Calculated properties

compound  space group  system  theory  remark  result
InAuCa4N2  Amm2  -  r²SCAN  -  reflectance (λ = 450 nm) 40 %; reflectance (λ = 550 nm) 35 %; reflectance (λ = 633 nm) 37 %; reflectance (λ = 650 nm) 38 %
Al5Zn2Hf  C2/m  -  r²SCAN  -  g(EF) 0.31 per eV per atom
ZnTlKF4  I4mm  -  r²SCAN  -  mean atomic volume 16.0 Å³/atom
C9H8O2S  P21  -  r²SCAN+rVV10 shifted to the HSE06 gap  -  refractive index at 589 nm nearly normal to the ab plane 1.79; nb(589 nm) 1.86; real part of the refractive index at 589 nm with the electric field 9° off the a axis 1.92
CuBa3Sb2O9  C2/m  -  r²SCAN  -  formation energy relative to the convex hull 7 meV atom⁻¹; cohesive energy per atom 4.88 eV/atom; density ρ 6.99 g/cm³; formation enthalpy with spin-orbit coupling -2.163 eV/atom
Zn0.867Sn0.133O  P63mc  chemically disordered alloy  r²SCAN  The cell didn't keep the structure that is given, since its atoms moved up to 1.2 Å from their sites, so its values are those of a distorted form  enthalpy of formation -1.52 eV/atom
CuGdMg2  I4/mmm  -  PBEsol+SOC  -  near-Fermi-level density of states (DOS, window half-width ≈ 0.4 eV) 0.979 states/eV per atom; largest local magnetic moment (spin contribution) 6.865 μ_B; highest atom-resolved orbital moment mL in absolute value 0.080 μ_B
Rb2TlInO4  P2/m  -2% biaxial strain in the (010) plane  PBEsol  -  εs 12.4
Ra4PbO5  I4  -  HSE06  -  theoretical minimum vertical gap between the valence and conduction bands 3.81 eV; theoretical energy gap including spin-orbit interaction 3.47 eV; theoretical lowest direct bandgap including spin-orbit interaction 3.70 eV
ZrP2S6  Fdd2  -  r²SCAN+rVV10  -  avg. Bader vol. (Zr) 12.6 Å³; avg. Bader vol. (P) 10.8 Å³; avg. Bader vol. (S) 33.3 Å³
Au2Ca2Sr  Cmc21  -  r²SCAN  -  shortest Ca–Au bond length 2.95 Å; shortest Sr–Au bond length 3.22 Å
Ga3AuCa  I4mm  -  r²SCAN  -  11 component of the elastic stiffness tensor in Voigt notation 111 GPa; 12 component of the elastic stiffness tensor in Voigt notation 32.6 GPa; 13 component of the elastic stiffness tensor in Voigt notation 68.3 GPa; 33 component of the elastic stiffness tensor in Voigt notation 123 GPa; 44 component of the elastic stiffness tensor in Voigt notation 28.7 GPa; 66 component of the elastic stiffness tensor in Voigt notation 33.5 GPa
Mg2La3  I4/mmm  -  r²SCAN  -  maximum ρλ over the transport axes 111 ×10⁻¹⁶ Ω m²
Cu2TeI3Br3  P1  -  r²SCAN+rVV10  -  enthalpy of formation -0.48 eV/atom
Ca3GeO  Pnma  -  HSE06 + SOC  -  undoped electrical conductivity over relaxation time along the c axis at room temperature 4.3e-06 ×10¹⁸ per Ω m s; undoped electrical conductivity over relaxation time along the c axis at 600 K 0.0075 ×10¹⁸ per Ω m s; undoped electrical conductivity over relaxation time along the c axis at 900 K 0.12 ×10¹⁸ per Ω m s
a-Si33.33O66.67  -  O(i), site-averaged  HSE06  this method failed its lab check; a learned potential made the glass; HSE06 spreads holes too much in silica  transition level ε(+1/0) measured from the VBM 1.04 eV; transition level ε(+1/0) measured down from the CBM 6.45 eV; transition level ε(0/−1) measured from the VBM 4.18 eV; transition level ε(0/−1) measured down from the CBM 3.31 eV; transition level ε(−1/−2) measured from the VBM 4.56 eV; transition level ε(−1/−2) measured down from the CBM 2.93 eV
Pt4Zr3Si4  Immm  -  r²SCAN  -  theoretical electronic band gap 0.00 eV
Mo12P7  P-6  -  r²SCAN  -  average interband ε₂ between 800 and 2500 nm 60
ZnMo  P21/m  -  r²SCAN  -  400–700 nm absorption cross section per volume of a sphere in water in the small-particle limit 9.9 μm²/μm³; 700–1350 nm absorption cross section per volume of a sphere in water in the small-particle limit 4.4 μm²/μm³
Y2ErCs3S6  C2/m  -  r²SCAN+rVV10  -  electron effective mass along [100] 0.44 m_e; electron m* (∥ b) 0.45 m_e; conduction-band effective mass normal to the (001) plane 0.56 m_e
Sr3Pd2  R-3  -  r²SCAN  -  incompressibility 30 GPa
Rh6ZrSi4  P-6m2  -  r²SCAN  -  interband ε2 at 0.5 eV 33; interband ε2 at 0.75 eV 38; interband ε2 at 1 eV 29; interband ε2 at 1.25 eV 20; interband ε2 at 1.5 eV 28; interband ε2 at 2 eV 21
CuLaSe2  P3m1  -  r²SCAN + SOC  -  valence-band spin-orbit splitting ΔSO 0.14 eV; energy separation of the spin-split valence bands 0.00 meV; valence-band spin-splitting coefficient α 0.08 eV Å; conduction-band spin splitting Δc 0.00 meV
inverse spinel Fe2MgO4  Imma  -  B3LYP  without LO-TO splitting  ω_max(Γ) 692 cm^-1